With r2SCAN+rVV10, we obtain for Ca3Al2As4 (Pnnm) a cell volume V (18 atoms) of 427.0 Å³.

With PET-OMat-S+D3(BJ) (machine-learned potential), we obtain for Y2ZnSiN4 (Pm) a cell volume V of 119.2 Å³ and a number of atoms in the cell of 8.

Calculations on Pd2Pt6Zn (P4_2/mnm, No. 136) with r2SCAN yield a cell volume V of 269.1 Å³ and a number of formula units Z of 2.

Calculations on YNiP2 (I-4m2) with MACE-MPA-0 (machine-learned potential) yield a cell volume V of 135.3 Å³, a number of formula units Z of 2 and a volume per atom of 16.91 Å³.

With HISS+SOC, we obtain for Ti3Te4 (R-3, No. 148) a cell volume V (hexagonal axes) of 1170 Å³, a number of atoms in the cell of 42 and a volume per atom of 27.85 Å³.

Calculations on AgHgVO4 (C2/c, No. 15) with HSEsol yield a cell volume V of 404.0 Å³ and a number of formula units Z of 4.

With optB88-vdW, we obtain for Cu3Sn (Pm-3m, No. 221) a cell volume V of 58.62 Å³ and a number of formula units Z of 1.

Calculations on SrCuP (P6_3/mmc, No. 194) with PBEsol+D3(BJ) yield a cell volume V of 115.9 Å³ and a number of atoms in the cell of 6.

Calculations on Mg4MoO3N2 (P63/mmc) with r2SCAN yield a cell volume V (20 atoms) of 187.8 Å³ and a volume per atom of 9.390 Å³.

With r2SCAN, we obtain for ScInPbCl6 (P312, No. 149) a cell volume V of 285.8 Å³, a number of formula units Z of 1 and a volume per atom of 31.76 Å³.

Calculations on CdI2-type hafnium ditelluride with optB88-vdW yield a cell volume V of 95.20 Å³, a number of formula units Z of 1 and a volume per atom of 31.73 Å³.

With r2SCAN+rVV10, we obtain for AgRh2Ir3Sb4Te8 (P-3, No. 147) a cell volume V of 828.4 Å³, a number of atoms in the cell of 36 and a volume per atom of 23.01 Å³.

Calculations on Pb6Se5S (P-62m, No. 189) with PBEsol yield a cell volume V of 339.6 Å³ and a number of atoms in the cell of 12.

Calculations on Sc4Ru2ZnGa (R-3m, No. 166) with r2SCAN yield a cell volume V (hexagonal axes, 24 atoms) of 414.9 Å³.

With SevenNet-0 (machine-learned potential), we obtain for SnSi2Ge3 (Cmc2_1, No. 36) a cell volume V of 581.9 Å³ and a number of atoms in the cell of 24.

With PBEsol, we obtain for Ag2B (Pnnm) (remark: doubtful: it relaxed to a cell whose proportions differ from the given one's by over 8%) a cell volume V of 87.05 Å³ and a number of formula units Z of 2.

With PET-MAD-S 1.6 (machine-learned potential), we obtain for RbLiGeF6 (P312, No. 149) a cell volume V of 138.3 Å³ and a number of formula units Z of 1.

With PBE, we obtain for Al2NP (P3m1, No. 156) a cell volume V (Z = 1) of 60.99 Å³.

With rVV10, we obtain for HfZrBr8 (P2, No. 3) a cell volume V of 320.8 Å³, a number of atoms in the cell of 10 and a volume per atom of 32.08 Å³.

With r2SCAN, we obtain for Si6C5Sn (Pmm2, No. 25) a cell volume V (Z = 1) of 145.7 Å³.

Calculations on Ca3Ga2O6 (I4/mmm) with PBEsol yield a cell volume V of 267.4 Å³ and a number of formula units Z of 2.

With r2SCAN, we obtain for Mo6Ru7 (R-3m, No. 166) a cell volume V (hexagonal axes, 39 atoms) of 579.5 Å³ and a volume per atom of 14.86 Å³.

Calculations on CaZn2AsSb (P3m1, No. 156) with PBEsol yield a cell volume V of 112.9 Å³ and a number of atoms in the cell of 5.

Calculations on Pt2Al3 (P-3m1) with PBEsol yield a cell volume V (Z = 1) of 79.69 Å³.

With RPBE, we obtain for Na3AgI4 (P-43m) a cell volume V of 370.8 Å³ and a number of atoms in the cell of 8.

Calculations on Zr2NO (R-3m, No. 166) with PBEsol yield a cell volume V (hexagonal axes) of 142.0 Å³, a number of atoms in the cell of 12 and a volume per atom of 11.84 Å³.

With r2SCAN, we obtain for KIr2P2 (I4/mmm) a cell volume V of 201.8 Å³ and a number of atoms in the cell of 10.

With PBE, we obtain for bcc tantalum a cell volume V of 36.61 Å³ and a number of atoms in the cell of 2.

With r2SCAN+rVV10, we obtain for C12H14N2O2S2 (P-1, No. 2) a cell volume V (64 atoms) of 618.9 Å³.

With PBE, we obtain for hexagonal lanthanum chloride a cell volume V (Z = 2) of 219.2 Å³.

Calculations on KAlSe2 (C2/c, No. 15) with PBEsol yield a cell volume V of 468.5 Å³ and a number of formula units Z of 4.

With LDA, we obtain for ZrPt2S2Te4 (P3m1, No. 156) a cell volume V (Z = 1) of 201.4 Å³.